Simulation summary

| crystal | symmetry | case | method | remark | result |
|---|---|---|---|---|---|
| La3CuGeS7 | P63 | at 300 K | r2SCAN | - | κL ∥ a (within one 100 nm grain) 1.3 W/m-K; intragrain lattice thermal conductivity along b for a grain size of 100 nm 1.3 W/m-K; intragrain lattice thermal conductivity along c for a grain size of 100 nm 2.0 W/m-K |
| amorphous As50S50 | - | - | r²SCAN+rVV10 | a learned potential made the glass | ρ 3.374 g/cm^3; E-modulus 15.508 GPa; average atomic coordination 2.500; mean bond length 2.325 Å; formation energy per atom -0.038 eV/atom |
| K2AuSb (310) surface | No. 63 | outermost layer Sb, subsurface 2 K | r²SCAN+rVV10 | - | theoretical surface gap 0.61 eV |
| tr6-calcium digermanide | - | electrons in the conduction band | HSE06 + spin-orbit coupling | - | 900 K Seebeck coefficient when doped to 1e+18 carriers per cubic centimeter -74 μV/K; 900 K Seebeck coefficient when doped to 1e+19 carriers per cubic centimeter -75 μV/K; 900 K Seebeck coefficient when doped to 1e+20 carriers per cubic centimeter -83 μV/K; 900 K Seebeck coefficient when doped to 1e+21 carriers per cubic centimeter -94 μV/K |
| Sr2Pt3AuSi4 | P-4m2 | (101) surface, ending in AuSi over PtSi | r2SCAN | - | WF 4.94 eV |
| Cu2SiSeS2 | No. 36 | - | r2SCAN | - | mass density 4.46 g/cm^3; formation energy ΔEcp relative to the most competing phases 11 meV atom⁻¹; cohesive energy (E_coh) 3.97 eV/atom |
| RbCr4O8 | I4/m | - | r²SCAN+U | - | volume dependence of the magnetic moment, ∂ln m/∂ln V 0.57; bulk modulus −V(∂P/∂V) 160 GPa |
| CsFeSbF6 | No. 1 | - | HSE06 | - | theoretical band gap 4.07 eV |